With r2SCAN, we obtain for BaO6 (C2/c) a coefficient of thermal expansion (CTE) in the a direction at room temperature of 92.0 ppm/°C, an αb (300 K) of 48.0 ppm/°C and a lattice thermal expansion coefficient (1/c)(dc/dT) at room temperature of 11.6 ppm/°C.